- Fd-3m C(110) on I-42d CuInTe2(110): r2SCAN+rVV10 with HSE06 band edges valence band offset (C relative to CuInTe$_{2}$) -1.01 eV, conduction band offset (C relative to CuInTe$_{2}$) 3.46 eV
- cubic CsPbCl$_{3}$ (110) on a tetragonal SnO$_{2}$ (100) substrate: r2SCAN+rVV10 with HSE06 band edges valence band offset (CsPbCl$_{3}$ relative to SnO$_{2}$) 2.81 eV, conduction band offset (CsPbCl$_{3}$ relative to SnO$_{2}$) 1.51 eV
- I-42m Cu2CdSnS4(001) on Pnma BaH2(100): r2SCAN+rVV10 with HSE06 band edges valence band offset (Cu$_{2}$CdSnS$_{4}$ relative to BaH$_{2}$) 0.984 eV, conduction band offset (Cu$_{2}$CdSnS$_{4}$ relative to BaH$_{2}$) -1.83 eV
- palmierite-type Sr$_{3}$V$_{2}$O$_{8}$ (01$\bar{1}$5) on a monoclinic Ca$_{3}$V$_{2}$O$_{8}$ (11$\bar{2}$) substrate: r2SCAN+rVV10 with HSE06 band edges valence band offset (Sr$_{3}$V$_{2}$O$_{8}$ relative to Ca$_{3}$V$_{2}$O$_{8}$) -0.264 eV, conduction band offset (Sr$_{3}$V$_{2}$O$_{8}$ relative to Ca$_{3}$V$_{2}$O$_{8}$) -0.0338 eV
- tetragonal ZnGeAs$_{2}$ (101) on a tetragonal CuAlSe$_{2}$ (101) substrate, lattice match 2: HSE06 hybrid DFT (remark: this method missed its lab check) valence band offset (ZnGeAs$_{2}$ relative to CuAlSe$_{2}$) 0.25 eV, conduction band offset (ZnGeAs$_{2}$ relative to CuAlSe$_{2}$) -1.01 eV
- cubic MnSe (100) on a cubic Ge (100) substrate: r2SCAN+rVV10 with HSE06 band edges valence band offset (MnSe relative to Ge) -1.10 eV, conduction band offset (MnSe relative to Ge) 0.427 eV
- cubic SiGe (110) on a monoclinic MgV$_{2}$O$_{6}$ (001) substrate: r2SCAN+rVV10 with HSE06 band edges valence band offset (SiGe relative to MgV$_{2}$O$_{6}$) 3.38 eV, conduction band offset (SiGe relative to MgV$_{2}$O$_{6}$) 0.409 eV
- chalcopyrite MgGeAs$_{2}$ (110) on a tetragonal BaTiO$_{3}$ (110) substrate: r2SCAN+rVV10 with HSE06 band edges valence band offset (MgGeAs$_{2}$ relative to BaTiO$_{3}$) 3.27 eV, conduction band offset (MgGeAs$_{2}$ relative to BaTiO$_{3}$) 1.50 eV
- tetragonal AlInP$_{2}$ (100) [zincblende (110)] on a monoclinic AlGa$_{3}$N$_{4}$ (010) [wurtzite (11-20)] substrate: r2SCAN+rVV10 with HSE06 band edges valence band offset (AlInP$_{2}$ relative to AlGa$_{3}$N$_{4}$) 1.36 eV, conduction band offset (AlInP$_{2}$ relative to AlGa$_{3}$N$_{4}$) -0.18 eV
- rhombohedral LiRhO$_{2}$ (10$\bar{1}$4) on a cubic Si (100) substrate, lattice match 2: r2SCAN+rVV10 with HSE06 band edges valence band offset (LiRhO$_{2}$ relative to Si) -1.04 eV, conduction band offset (LiRhO$_{2}$ relative to Si) 1.23 eV
- P63/m Si3N4(10-10) on R-3m Bi2Te2Se(0001): r2SCAN+rVV10 with HSE06 band edges valence band offset (Si$_{3}$N$_{4}$ relative to Bi$_{2}$Te$_{2}$Se) -1.24 eV
- rhombohedral GeSb$_{2}$Te$_{4}$ (0001) on a ferroelectric orthorhombic HfO$_{2}$ (100) substrate: r2SCAN+rVV10 with HSE06 band edges valence band offset (GeSb$_{2}$Te$_{4}$ relative to HfO$_{2}$) 3.83 eV, conduction band offset (GeSb$_{2}$Te$_{4}$ relative to HfO$_{2}$) -1.98 eV
- triclinic HfZrO$_{4}$ (001) [baddeleyite (001)] on a tetragonal SnO (001) substrate: r2SCAN+rVV10 with HSE06 band edges valence band offset (HfZrO$_{4}$ relative to SnO) -3.18 eV, conduction band offset (HfZrO$_{4}$ relative to SnO) 1.95 eV
- Fd-3m Ge(100) on I-42d ZnSnP2(100), fit 2: HSE06 hybrid DFT (remark: this method missed its lab check) valence band offset (Ge relative to ZnSnP$_{2}$) 0.75 eV, conduction band offset (Ge relative to ZnSnP$_{2}$) -0.26 eV
- P4mm PbTiO3(210) on Fm-3m PbS(100): r2SCAN+rVV10 with HSE06 band edges valence band offset (PbTiO$_{3}$ relative to PbS) -1.46 eV, conduction band offset (PbTiO$_{3}$ relative to PbS) 0.951 eV